First-principles data

## ZnCd₂SeS₂ (space group Cmc2₁)
DFT-HSE06 results
unit cell volume: 590.6 Å³
number of formula units Z: 4

## ordered In₀.₅Ga₀.₅S₀.₅Se₀.₅ (space group Pmn2₁)
DFT (LDA) results
remark: doubtful: it relaxed to a cell whose proportions differ from the given one's by over 8%
unit cell volume: 176.2 Å³
number of atoms in the cell: 8

## Be₃NiCo₄GeSi (space group R3m)
DFT-r2SCAN results
unit cell volume (hexagonal axes, 30 atoms): 288.9 Å³
volume per atom: 9.630 Å³

## ordered ZrPtGe₀.₅Sn₀.₅ (space group R3m)
SevenNet-0 (machine-learned potential) results
unit cell volume (hexagonal axes, 18 atoms): 379.6 Å³

## Al₄Pt₃Mg (space group R3̄m)
DFT-r2SCAN results
volume of the unit cell (hexagonal axes, Z = 3): 404.2 Å³

## CoNiSi4 (space group R-3m)
DFT-r2SCAN results
unit-cell volume (hexagonal axes, Z = 3): 227.7 Å³

## Sc₃S₄ (space group I4/mmm)
DFT-r2SCAN results
unit cell volume: 275.9 Å³
number of formula units Z: 2

## ZrB (zirconium monoboride) (space group R3̄m)
DFT-PBE results
unit-cell volume (hexagonal axes, Z = 6): 166.9 Å³

## Au₂YAs₂ (space group P3̄m1)
DFT-PBEsol results
conventional cell volume: 104.6 Å³
number of atoms in the cell: 5
volume per atom: 20.91 Å³

## WLa₂SrO₇ (space group P2₁/c)
DFT-HSE06 results
volume of the conventional unit cell (44 atoms): 627.0 Å³

## InTi₄O₃ (space group P6₃/mmc)
MACE-MPA-0 (machine-learned potential) results
volume of the unit cell (16 atoms): 192.8 Å³

## FeAl (iron monoaluminide) (space group Pnma)
MEAM (force field) results
cell volume V (8 atoms): 104.7 Å³

## Si₂GeSn (space group R3m)
MACE-MPA-0 (machine-learned potential) results
cell volume V (hexagonal axes): 293.0 Å³
number of formula units Z: 3

## Pb3SeTe2 (space group P-3m1)
rev-vdW-DF2 results
volume of the unit cell: 196.4 Å³
number of atoms in the cell: 6

## zinc-blende silicon carbide
DFT-PBEsol results
unit cell volume (8 atoms): 83.14 Å³
volume per atom: 10.39 Å³

## ordered In₀.₇₅Al₀.₂₅P₀.₅Sb₀.₅ (space group P3m1)
MS-PBEl results
volume of the unit cell: 234.3 Å³
number of atoms in the cell: 8

## ordered Ge₀.₇Si₀.₃ (space group R3m)
SevenNet-l3i5 (machine-learned potential) results
cell volume V (hexagonal axes): 678.5 Å³
number of atoms in the cell: 30

## KSrVO4 (space group Pnma)
DFT-r2SCAN results
volume of the unit cell (Z = 4): 431.5 Å³

## Ag₂Se₃Mo₃O₁₆ (space group C2)
DFT-PBEsol results
unit cell volume (Z = 2): 661.5 Å³

## Eu₃BN₃ (space group P4/mmm)
DFT-r2SCAN results
cell volume V (7 atoms): 111.4 Å³
volume per atom: 15.92 Å³

## Sn₂PtSrSi (space group I4mm)
rev-vdW-DF2 results
cell volume: 243.5 Å³
number of formula units Z: 2
volume per atom: 24.35 Å³

## Mo₃W (space group P2₁/m)
DFT-PBEsol results
unit cell volume: 126.1 Å³
number of formula units Z: 2

## FeCaF₄ (space group I4/mcm)
CHGNet 0.3.0 (machine-learned potential) results
unit-cell volume (24 atoms): 322.4 Å³
volume per atom: 13.44 Å³

## Pt₅Fe₃ (space group C2/c)
DFT-r2SCAN results
unit cell volume (Z = 4): 460.2 Å³